With r2SCAN+rVV10, we obtain for the (111) surface of K5AsS4Br2 (space group Amm2) a γ_surf of 0.29 J/m².
With r²SCAN, we obtain for the (10-10) surface of LuCuIn (space group P-62m) (ending in half a plane of LuCuIn over In) a γ_surf of 1.47 J/m².
With r²SCAN, we obtain for the (1-10) surface of La7Ta8VO8N16 (space group P1) (remark: may be polar) a γ_surf of 1.45 J/m².
With r2SCAN+D4, we obtain for the (102) surface of C2ONSF (space group Pca2_1) a γ_surf of 0.11 J/m².
Calculations on the (112) surface of Nb4NiGe (space group P4/mcc) (spin-unpolarized) with r²SCAN yield a γ_surf of 2.32 J/m².
Calculations on the (10-1) surface of Pb2TiReO6 (space group C2/m) with r²SCAN yield a γ_surf of 0.98 J/m².
Calculations on the (001) surface of Ca2RuTcO6 (space group P2_1/c) with r²SCAN yield a γ_surf of 1.53 J/m².
Calculations on the (210) surface of BaCuGa (space group Pnma) with r²SCAN yield a γ_surf of 0.61 J/m².
With r²SCAN, we obtain for the (201) surface of Ti4N3 (space group Cmmm) a γ_surf of 1.69 J/m².
With r²SCAN, we obtain for the (10-11) surface of YAgPb (space group P-62m) a γ_surf of 1.01 J/m².
With r²SCAN, we obtain for the (112) surface of Sc3NiC4 (space group Immm) (spin-unpolarized) a γ_surf of 1.57 J/m².
Calculations on the (101) surface of BaNd2CuO5 (space group P4/mbm) with r²SCAN yield a γ_surf of 1.10 J/m².
With r²SCAN, we obtain for the (100) surface of La2MgIn8 (space group P4/mmm) a γ_surf of 0.73 J/m².
Calculations on the (10-10) surface of Sc3Os3Ge2B (space group P-62m) with r²SCAN yield a γ_surf of 2.08 J/m².
With r²SCAN, we obtain for the (110) surface of YZrNi2 (space group Amm2) (spin-unpolarized) a γ_surf of 1.39 J/m².
With r²SCAN, we obtain for the (001) surface of Au3In (space group Pmmn) (terminated by AuIn over 2 Au) a γ_surf of 0.64 J/m².
With r2SCAN+D3(BJ)+SOC, we obtain for the (110) surface of Ca4YIn5 (space group P4/mmm) (slab thickness = 10.7 Å) (remark: doubtful: it includes the strain energy of another functional's geometry) a γ_surf of 0.90 J/m².
Calculations on the (001) surface of Ge(SO3)2 (space group P2_1/c) (terminated by half a plane of O over S, O, O, Ge, O, O, S and 2 O) with r²SCAN yield a γ_surf of 0.66 J/m².
With r²SCAN, we obtain for the (010) surface of Ta3W2Mo3 (space group Immm) (slab thickness = 4.5 Å) a γ_surf of 3.09 J/m².
Calculations on the (100) surface of PtAg2 (space group P2/m) (slab thickness = 20.8 Å) with GGA-PBEsol yield a γ_surf of 1.20 J/m².
Calculations on the (010) surface of Sr6SeTe5 (space group C2/m) (slab thickness = 6.9 Å) with MACE-MPA-0 (machine-learned potential) yield a γ_surf of 0.61 J/m².
Calculations on the (010) surface of B3NPAs (space group Cm) (slab thickness = 7.4 Å) with SG4 (remark: doubtful: it includes the strain energy of another functional's geometry) yield a γ_surf of 0.09 J/m².
With r²SCAN, we obtain for the (012) surface of Nb8O (space group Fmmm) a γ_surf of 2.20 J/m².
With r2SCAN+rVV10, we obtain for the (111) surface of YBiTe (space group P4/nmm) a γ_surf of 0.62 J/m².